Computed values

Task: estimate the DFT-r2SCAN result for TlVO2(SO4)·3H2O (space group P21) (remark: signs depend on the cell's orientation).
Answer: Pockels coefficient (r22) -6.13 pm/V, Pockels coefficient (r61) -6.02 pm/V, Pockels coefficient (r32) 4.06 pm/V, Pockels coefficient (r12) -3.21 pm/V, Pockels coefficient (r43) 3.03 pm/V and Pockels coefficient (r41) 1.41 pm/V

Task: estimate the r²SCAN and r²SCAN+rVV10 result for GeP2Se6 (space group R3) (remark: signs depend on the cell's orientation).
Answer: Pockels coefficient (r33) 4.08 pm/V, Pockels coefficient (r11) -0.55 pm/V, Pockels coefficient (r22) -0.53 pm/V, Pockels coefficient (r13) -0.04 pm/V, Pockels coefficient (r51) -0.02 pm/V and Pockels coefficient (r41) -0.01 pm/V